Computed values

[MACE-MPA-0 (machine-learned potential)] ordered PbS0.2Se0.4Te0.4 in No. 166, R-3m order with 43% unlike pairs: elastic constant C44 = 31.35 GPa, highest zone-centre vibration of the computed cell = 215.4 cm⁻¹, energy relative to the R-3m order with 29% unlike pairs = -1.840 meV/atom, Poisson's ratio (Hill average) = 0.282, longitudinal speed of sound in a polycrystal = 3.015 km/s, transverse speed of sound in a polycrystal = 1.662 km/s
[SevenNet-0 (machine-learned potential)] Co2 Ge2 La1 Zr1 in No. 164: elastic constant C44 = 33.52 GPa, Poisson's ratio (Hill average) = 0.348, longitudinal speed of sound in a polycrystal = 4.312 km/s, transverse speed of sound in a polycrystal = 2.080 km/s, elastic Debye temperature = 263.9 K
[MACE-MPA-0 (machine-learned potential)] RbKAg2Te2 in P-3m1: elastic constant C44 = 7.95 GPa, Poisson's ratio (Hill average) = 0.259, longitudinal speed of sound in a polycrystal = 2.790 km/s, transverse speed of sound in a polycrystal = 1.591 km/s, elastic Debye temperature = 161.2 K
[EAM (force field)] TaMo7 in I4/mmm: elastic constant C44 = 110.3 GPa, Poisson's ratio (Hill average) = 0.304, longitudinal speed of sound in a polycrystal = 6.090 km/s, transverse speed of sound in a polycrystal = 3.232 km/s, elastic Debye temperature = 428.1 K
[PET-OMat-S (machine-learned potential)] As4 La2 Ni1 Rh3 in No. 115: elastic constant C44 = 38.52 GPa, Poisson's ratio (Hill average) = 0.388
[SevenNet-0 (machine-learned potential)] P1 Sc4 Se3 in No. 139: elastic constant C44 = 23.11 GPa, Poisson's ratio (Hill average) = 0.312, longitudinal speed of sound in a polycrystal = 5.239 km/s, transverse speed of sound in a polycrystal = 2.736 km/s, elastic Debye temperature = 334.4 K
[PET-OMat-S (machine-learned potential)] Mo1 P2 Re1 in No. 194: elastic constant C44 = 192.9 GPa, Poisson's ratio (Hill average) = 0.283, longitudinal speed of sound in a polycrystal = 6.230 km/s, transverse speed of sound in a polycrystal = 3.429 km/s, elastic Debye temperature = 467.7 K
[MACE-MPA-0 (machine-learned potential)] C3 Mo1 Nb1 Ta4 in No. 156: elastic constant C44 = 79.57 GPa, Poisson's ratio (Hill average) = 0.324, longitudinal speed of sound in a polycrystal = 5.684 km/s, transverse speed of sound in a polycrystal = 2.900 km/s, elastic Debye temperature = 405.0 K
[DFT (PBEsol)] ordered In0.6Ga0.2Al0.2As in No. 160: elastic constant C44 = 26.89 GPa, Poisson's ratio (Hill average) = 0.284, Vickers hardness (empirical estimate) = 4.580 GPa, longitudinal speed of sound in a polycrystal = 4.395 km/s, transverse speed of sound in a polycrystal = 2.412 km/s, elastic Debye temperature = 270.3 K
[PET-OMAD-S (machine-learned potential)] K2CdSnBr6 in R3: elastic constant C44 = 8.92 GPa, Poisson's ratio (Hill average) = 0.363, longitudinal speed of sound in a polycrystal = 2.929 km/s, transverse speed of sound in a polycrystal = 1.359 km/s, elastic Debye temperature = 141.3 K
[EAM (force field)] Ag5Cu3 in R-3m: elastic constant C44 = 33.39 GPa, highest zone-centre vibration of the computed cell = 216.4 cm⁻¹, Poisson's ratio (Hill average) = 0.355, longitudinal speed of sound in a polycrystal = 4.151 km/s, transverse speed of sound in a polycrystal = 1.968 km/s, elastic Debye temperature = 264.3 K
[SevenNet-0 (machine-learned potential)] As1 Hf4 Ni1 in No. 124: elastic constant C44 = 35.16 GPa, Poisson's ratio (Hill average) = 0.380, longitudinal speed of sound in a polycrystal = 3.894 km/s, transverse speed of sound in a polycrystal = 1.714 km/s, elastic Debye temperature = 217.7 K
[SevenNet-0 (machine-learned potential)] Hf2 In1 P1 in No. 194: elastic constant C44 = 51.42 GPa, Poisson's ratio (Hill average) = 0.367, longitudinal speed of sound in a polycrystal = 4.173 km/s, transverse speed of sound in a polycrystal = 1.911 km/s, elastic Debye temperature = 233.7 K
[HSEsol] Li1 Rh1 Si1 Zr1 in No. 216: elastic constant C44 = 112.0 GPa, Poisson's ratio (Hill average) = 0.280, longitudinal speed of sound in a polycrystal = 6.504 km/s, transverse speed of sound in a polycrystal = 3.594 km/s, elastic Debye temperature = 492.8 K
[SevenNet-l3i5 (machine-learned potential)] Cu1 Ge1 O3 in No. 161: elastic constant C44 = 18.22 GPa, Poisson's ratio (Hill average) = 0.406, longitudinal speed of sound in a polycrystal = 6.274 km/s, transverse speed of sound in a polycrystal = 2.498 km/s, elastic Debye temperature = 392.8 K
[MACE-MPA-0 (machine-learned potential)] Ag1 Al2 Cu1 in No. 186: elastic constant C44 = 14.98 GPa, Poisson's ratio (Hill average) = 0.416, longitudinal speed of sound in a polycrystal = 4.351 km/s, transverse speed of sound in a polycrystal = 1.645 km/s, elastic Debye temperature = 221.8 K
[PET-OMAD-S (machine-learned potential)] ordered MoGe0.4Si0.6 in No. 123: elastic constant C44 = 65.32 GPa, Poisson's ratio (Hill average) = 0.401, longitudinal speed of sound in a polycrystal = 5.634 km/s, transverse speed of sound in a polycrystal = 2.286 km/s, elastic Debye temperature = 319.1 K
[PET-OMat-S (machine-learned potential)] ScTa2Zn6 in P6/mmm: elastic constant C44 = 67.68 GPa, Poisson's ratio (Hill average) = 0.251, longitudinal speed of sound in a polycrystal = 4.801 km/s, transverse speed of sound in a polycrystal = 2.769 km/s, elastic Debye temperature = 363.5 K
[MACE-MPA-0 (machine-learned potential)] Ga1 In2 La3 in No. 164: elastic constant C44 = 13.66 GPa, Poisson's ratio (Hill average) = 0.347, longitudinal speed of sound in a polycrystal = 3.233 km/s, transverse speed of sound in a polycrystal = 1.566 km/s, elastic Debye temperature = 169.4 K
[MACE-MPA-0 (machine-learned potential)] Ge1 Se3 Zn1 in No. 148: elastic constant C44 = 2.04 GPa, Poisson's ratio (Hill average) = 0.350
[SevenNet-0 (machine-learned potential)] CrRh4 in I4/m: elastic constant C44 = 84.83 GPa, Poisson's ratio (Hill average) = 0.421, longitudinal speed of sound in a polycrystal = 5.006 km/s, transverse speed of sound in a polycrystal = 1.845 km/s, elastic Debye temperature = 259.7 K
[PET-OMat-S (machine-learned potential)] ordered Hg0.5Zn0.5Se0.5Te0.5 in No. 156: elastic constant C44 = 10.29 GPa, Poisson's ratio (Hill average) = 0.351, longitudinal speed of sound in a polycrystal = 2.991 km/s, transverse speed of sound in a polycrystal = 1.433 km/s, elastic Debye temperature = 154.2 K
[SevenNet-l3i5 (machine-learned potential)] ordered In0.2Ga0.6Al0.2As in No. 160: elastic constant C44 = 25.05 GPa, Poisson's ratio (Hill average) = 0.289, Vickers hardness (empirical estimate) = 4.224 GPa, longitudinal speed of sound in a polycrystal = 4.420 km/s, transverse speed of sound in a polycrystal = 2.406 km/s, elastic Debye temperature = 273.5 K
[DFT (PBEsol)] Au1 La2 in No. 166: elastic constant C44 = 6.84 GPa, Drude plasma energy (mean over directions) = 4.027 eV, Drude plasma energy (in the basal plane) = 3.998 eV, Drude plasma energy (along c) = 4.083 eV, resistivity times mean free path, ρλ (mean over directions) = 11.33 10⁻¹⁶ Ω m², resistivity times mean free path, ρλ (in the basal plane) = 11.35 10⁻¹⁶ Ω m²
[DFT (PBEsol)] Cu1 Ir2 Zn5 in No. 139: elastic constant C44 = 88.23 GPa, Poisson's ratio (Hill average) = 0.332, longitudinal speed of sound in a polycrystal = 4.695 km/s, transverse speed of sound in a polycrystal = 2.356 km/s, elastic Debye temperature = 333.4 K
[rVV10+SOC] Cu1 Ga1 Mg1 Pd1 in No. 216: elastic constant C44 = 55.01 GPa, Poisson's ratio (Hill average) = 0.374
[MACE-MPA-0 (machine-learned potential)] ordered CdSnSe0.5Te1.5 in No. 160: elastic constant C44 = 12.08 GPa, Poisson's ratio (Hill average) = 0.345, longitudinal speed of sound in a polycrystal = 2.940 km/s, transverse speed of sound in a polycrystal = 1.429 km/s, elastic Debye temperature = 154.7 K
[MACE-MPA-0 (machine-learned potential)] Ca1 Ni1 Si2 in No. 166: elastic constant C44 = 50.36 GPa, Poisson's ratio (Hill average) = 0.258, longitudinal speed of sound in a polycrystal = 6.841 km/s, transverse speed of sound in a polycrystal = 3.908 km/s, elastic Debye temperature = 499.7 K
[DFT (PBEsol)] Ge1 Pb4 S2 Se3 in No. 166: elastic constant C44 = 52.64 GPa, Poisson's ratio (Hill average) = 0.255, longitudinal speed of sound in a polycrystal = 3.659 km/s, transverse speed of sound in a polycrystal = 2.097 km/s, elastic Debye temperature = 234.5 K
[SevenNet-l3i5 (machine-learned potential)] Br4 Cs2 I2 W1 in No. 139: elastic constant C44 = 4.31 GPa, Poisson's ratio (Hill average) = 0.323, longitudinal speed of sound in a polycrystal = 1.637 km/s, transverse speed of sound in a polycrystal = 0.838 km/s, elastic Debye temperature = 81.53 K
[PET-MAD-S 1.6 (machine-learned potential)] ordered Mg0.2Hg0.4Zn0.4S in No. 160: elastic constant C44 = 17.12 GPa, Poisson's ratio (Hill average) = 0.358, longitudinal speed of sound in a polycrystal = 4.097 km/s, transverse speed of sound in a polycrystal = 1.924 km/s, elastic Debye temperature = 227.7 K
[DFT-LDA] Ca2 Ru1 in No. 225: elastic constant C44 = 11.50 GPa, Poisson's ratio (Hill average) = 0.321, longitudinal speed of sound in a polycrystal = 4.220 km/s, transverse speed of sound in a polycrystal = 2.168 km/s, elastic Debye temperature = 248.2 K